1. SnTi2O6 (P-31m): TASK calculated difference between the minimum direct gap and the fundamental gap with the TASK functional 0.44 eV
2. AcInO3 (Pnma): TASK calculated difference between the minimum direct gap and the fundamental gap with the TASK functional 0.00 eV
3. In2Zn4O7 (P6_3/mmc): TASK calculated difference between the minimum direct gap and the fundamental gap with the TASK functional 0.00 eV
4. Ca3VN3 (Cmcm): TASK calculated difference between the minimum direct gap and the fundamental gap with the TASK functional 0.12 eV